r2SCAN meta-GGA gives Th<sub>2</sub>Co<sub>2</sub>Au (space group Cmmm) a resistivity–mean free path product along the worst axis of 19.0 ×10⁻¹⁶ Ω m².
r2SCAN meta-GGA gives SrCa<sub>2</sub>Mg<sub>2</sub>In<sub>2</sub> (space group R-3m) a resistivity–mean free path product along the worst axis of 67.2 ×10⁻¹⁶ Ω m².
r2SCAN meta-GGA predicts that MgZr<sub>3</sub>Ir<sub>4</sub> (space group R-3m) has a resistivity–mean free path product along the worst axis of 11.6 ×10⁻¹⁶ Ω m² and a transport spin polarization of 32 %.
r2SCAN meta-GGA gives NiPd2Ga8 (space group C2/m) a resistivity–mean free path product along the worst axis of 15.4 ×10⁻¹⁶ Ω m².
r²SCAN+rVV10 predicts that Y<sub>8</sub>Ge<sub>3</sub>BiTe<sub>4</sub> (space group R-3m) has a resistivity–mean free path product along the worst axis of 47.8 ×10⁻¹⁶ Ω m².
r2SCAN meta-GGA gives PdCu<sub>2</sub>Ag (space group P4/mmm) a resistivity–mean free path product along the worst axis of 11.0 ×10⁻¹⁶ Ω m².
r2SCAN meta-GGA gives TiTaNb<sub>6</sub> (space group Amm2) a resistivity–mean free path product along the worst axis of 7.73 ×10⁻¹⁶ Ω m² and a transport spin polarization of 8 %.
r2SCAN meta-GGA predicts that MgTi<sub>4</sub>Se<sub>8</sub> (space group R-3m) has a resistivity–mean free path product along the worst axis of 173 ×10⁻¹⁶ Ω m² and a transport spin polarization of 62 %.
r²SCAN+rVV10 gives La8SiP3Cl4 (space group R-3m) a resistivity–mean free path product along the worst axis of 33.3 ×10⁻¹⁶ Ω m².
r2SCAN meta-GGA gives SrY<sub>2</sub>Zn<sub>6</sub> (space group P6/mmm) a resistivity–mean free path product along the worst axis of 15.9 ×10⁻¹⁶ Ω m².
r2SCAN meta-GGA gives Sr<sub>3</sub>Zn<sub>6</sub>Sn<sub>5</sub> (space group Pmmn) a resistivity–mean free path product along the worst axis of 58.9 ×10⁻¹⁶ Ω m².
r²SCAN+rVV10 gives ScHf<sub>3</sub>Te<sub>8</sub> (space group R-3m) a resistivity–mean free path product along the worst axis of 96.3 ×10⁻¹⁶ Ω m².
r²SCAN+rVV10 predicts that Eu11Zn6As12 (space group C2/m) has a resistivity–mean free path product along the worst axis of 277 ×10⁻¹⁶ Ω m² and a transport spin polarization of 19 %.
r2SCAN meta-GGA gives ordered Sr<sub>1.5</sub>Ca<sub>3.5</sub>Ga<sub>2</sub> (space group C2/m) a resistivity–mean free path product along the worst axis of 85.8 ×10⁻¹⁶ Ω m² and a transport spin polarization of 87 %.
r2SCAN meta-GGA predicts that BaPtCuGa (space group R3m) has a resistivity–mean free path product along the worst axis of 38.8 ×10⁻¹⁶ Ω m².
r2SCAN meta-GGA gives Nb<sub>3</sub>V<sub>3</sub>Sb<sub>2</sub> (space group Pmm2) a resistivity–mean free path product along the worst axis of 35.1 ×10⁻¹⁶ Ω m².
r2SCAN meta-GGA gives CrAu<sub>3</sub> (space group Pmmn) a resistivity–mean free path product along the worst axis of 26.1 ×10⁻¹⁶ Ω m².
r2SCAN meta-GGA predicts that La4Ru2Ag (space group P1) has a resistivity–mean free path product along the worst axis of 51.8 ×10⁻¹⁶ Ω m².
r2SCAN meta-GGA predicts that Pt<sub>3</sub>Ag (space group R-3m) has a resistivity–mean free path product along the worst axis of 19.8 ×10⁻¹⁶ Ω m².
r2SCAN meta-GGA gives Ti<sub>2</sub>NiPt (space group Pmmn) a resistivity–mean free path product along the worst axis of 45.8 ×10⁻¹⁶ Ω m².
r2SCAN meta-GGA gives Ba<sub>2</sub>MgAu<sub>3</sub>Al<sub>4</sub> (space group P-4m2) a resistivity–mean free path product along the worst axis of 35.6 ×10⁻¹⁶ Ω m².
r2SCAN meta-GGA predicts that NbCoIr<sub>2</sub> (space group Amm2) has a resistivity–mean free path product along the worst axis of 21.5 ×10⁻¹⁶ Ω m².
r2SCAN meta-GGA gives Mg<sub>5</sub>Pt<sub>6</sub>Au (space group Immm) a resistivity–mean free path product along the worst axis of 15.5 ×10⁻¹⁶ Ω m².
r2SCAN meta-GGA gives Zr2Ru5GeSi2 (space group P4/mbm) a resistivity–mean free path product along the worst axis of 95.1 ×10⁻¹⁶ Ω m².